| Formula | Symmetry | Case | measured | Theory | Remark | Result |
|---|---|---|---|---|---|---|
| C₈H₅NOS₂ | Pna2₁ | - | - | r2SCAN+rVV10 | - | energy above hull 258 meV/atom; cohesive energy 5.16 eV/atom; density 1.68 g/cm³ |
| Al₂GeO₅ | Cmcm | (010) facet, top layer 2 O, then 2 Al, from the bulk band edges | - | r²SCAN | - | surface electron affinity 3.84 eV |
| GaCr₃S₅ | P1 | - | - | r²SCAN | has imaginary modes | most imaginary phonon frequency -39 cm-1; highest phonon frequency 392 cm-1; highest longitudinal phonon frequency at gamma 387 cm-1 |
| MgInGaO₄ | R3m | - | - | r²SCAN | - | largest Pockels coefficient 2.33 pm/V; largest n3r 15.5 pm/V; largest n3r over the permittivity along the field 1.45 pm/V |
| HfFe4Sb | F-43m | - | - | r²SCAN | - | site moments (Hf) -0.63 μB; site moments (Fe) 2.63 μB |
| NiPtZn₂ | P4/mmm | - | - | r²SCAN | - | mean Bader charge (Ni) -0.03 e; mean Bader charge (Pt) -0.92 e; mean Bader charge (Zn) 0.47 e |
| Sc6Ge2Te3S | C2/m | - | - | r²SCAN | - | wavelength (dip in reflectance) 490 nm; reflectance (dip in reflectance) 35 % |
| IrAg₂Zn₈ | Immm | - | - | r²SCAN | - | shear modulus 32.1 GPa; Young's modulus 87.8 GPa; Poisson ratio 0.37; density 9.45 g/cm³; hydrostatic bulk modulus 109 GPa; universal anisotropy index 1.8 |
| FeCrO₃ | R3̄ | (101̄7) facet | - | r2SCAN+U | - | surface energy 1.56 J/m2 |
| Li2PdO2 | Immm | Mg on Li's site, in the growth that favours it most | - | r2SCAN with HSE06 band edges | further charges may be stable | formation energy with Fermi level in mid gap 1.52 eV |
| Pd₉Cu₂Te | P4/mmm | - | - | r²SCAN | - | electrons per atom (filled shells, Te 5p) 3.8; band centre from the Fermi level (filled shells, Te 5p) -5.48 eV |
| Y4Hf3O12 | P-1 | O vacancy, site 2i at 0.33 0.42 0.53 | - | r2SCAN with HSE06 band edges | further charges may be stable | zero phonon line (hole capture at charge +1) 3.83 eV |
| BeZnTe₂ | R3m | - | - | r²SCAN | - | lattice constant a 4.164 Å; lattice constant c 20.45 Å; density 5.346 g/cm³; mean distance to the nearest neighbour 2.501 Å; mean distance from Te to its 4 nearest neighbours 2.554 Å |
| V₆FeAl | Pm3̄ | (210) facet | - | r²SCAN | - | surface energy 2.59 J/m2 |
| C₈F₈ | I4₁/a | - | C8F8 (phase not stated): density 2.7 g/cm³ | r2SCAN+rVV10 | - | energy above hull 330 meV/atom; cohesive energy 5.24 eV/atom; density 2.18 g/cm³ |
| CoV₂Te₆ | C2/m | - | - | r2SCAN+rVV10 | - | energy of formation -0.34 eV/atom |
| ZrNI | R3̄m | at T = 600 K | - | r2SCAN+rVV10 | - | lattice thermal conductivity within one 100 nm grain (a) 5.4 W/(m K); lattice thermal conductivity within one 100 nm grain (b) 5.4 W/(m K); lattice thermal conductivity within one 100 nm grain (c) 0.39 W/(m K) |
| ordered In₀.₅Al₀.₅P | P3m1 | cell parameters taken from InAlAs₂ | - | SCAN | - | hole mass (harmonic mean over directions) 0.268 m_e |
| Sr6TiO8 | Fm-3m | - | - | r²SCAN | - | highest phonon frequency 550 cm-1; mean phonon frequency 262 cm-1; Debye temperature of the mean phonon frequency 503 K; widest phonon gap 9 cm-1; zero point energy 48.8 meV/atom; isochoric specific heat at 298 K 0.458 J/(g K) |
| K₂CeW₃O₁₂ | R3̄m | - | - | HSE | - | calculated band gap 3.34 eV |
| ordered CsBr₀.₄Cl₀.₆ | C2/m | - | - | r2SCAN+rVV10 | - | electron density of states mass 0.42 m_e; effective density of conduction states at 300 K 6.9e+18 per cm³; distance to the next conduction band 0.92 eV; hole mass 9.6 m_e; hole density of states mass 12 m_e; effective density of valence states at 300 K 1.1e+21 per cm³ |
| AlAs0.5625P0.4375/In0.6875Al0.3125P on GaAs(001) | - | - | - | HSE06 + spin-orbit coupling | - | electron barrier from the first layer into the second 0.348 eV; hole barrier from the first layer into the second -0.125 eV; calculated first layer's gap 1.91 eV; calculated second layer's gap 2.14 eV |
| rutile NiF₂ | - | - | longitudinal speed of sound 6.147 km/s (rutile, 300 K, isotropic Hill average from single-crystal elastic constants, ultrasonic pulse), transverse speed of sound 3.088 km/s (rutile, 300 K, isotropic Hill average from single-crystal elastic constants, ultrasonic pulse), Debye temperature 461.9 K (rutile, 300 K, from elastic constants, from Hill average sound velocities at room temperature, ultrasonic pulse) | optB86b-vdW | - | longitudinal speed of sound 5.88 km/s; transverse speed of sound 2.73 km/s; Debye temperature 397 K |
| GaB₄P₄Sb | I4̄ | - | - | HLE17 | - | hole mass (harmonic mean over directions) 0.385 m_e |
| HfSi₂S₆ | P3̄1m | - | - | PET-MAD-S 1.6+D3(BJ) (machine-learned potential) | - | bulk modulus 34 GPa |
| AsSeI | P21/c | - | - | r2SCAN+D3 | - | energy of formation -0.18 eV/atom |
| MgCd₂Sn₃O₆ | P1 | P at the O position (P_{O}) (next to 2 Cd and 2 Sn), 1 out of 12 | - | LDA | - | calculated widest gap near the Fermi level 0.758 eV; calculated gap between filled and empty levels 0.091 eV |
| Hf₄GaAsN₂ | P6̄m2 | - | - | r²SCAN | - | reflectance (450 nm) 57 %; reflectance (550 nm) 51 %; reflectance (633 nm) 52 %; reflectance (650 nm) 52 % |
| HfNbPd | P4/nmm | - | - | r²SCAN | - | density 11.55 g/cm³; mean distance to the nearest neighbour 2.759 Å; lattice constant a 3.416 Å; lattice constant c 9.310 Å; mean distance from the Pd site to its 14 nearest neighbours 3.030 Å |
| ScCoPdAl | F4̄3m | (110) facet, 4.3 Å thin film | - | mBEEF | - | density of states within about 0.2 eV of the Fermi level 0.576 states/eV per atom; spin polarisation near the Fermi level -14.03 %; largest spin moment on one atom 1.345 μB |
| C₂H₄K₂N₂O₅ | P2₁/c | - | - | r2SCAN+rVV10 shifted to the HSE06 gap | - | refractive index at long wavelengths 1.62; electronic permittivity 2.62; refractive index at 589 nm 1.65; birefringence at long wavelengths 0.137; birefringence at 589 nm 0.173; Abbe number 27 |
| AuGe(PO₄)₂ | C2/m | - | - | r²SCAN | - | field gradient Vzz (Ge) -2.78 ×10²¹ V/m²; field gradient's asymmetry (Ge) 0.82; quadrupole coupling size (Ge) 13.2 MHz; highest NQR line (Ge) 2.07 MHz; field gradient Vzz (P) -1.88 ×10²¹ V/m²; field gradient's asymmetry (P) 0.20 |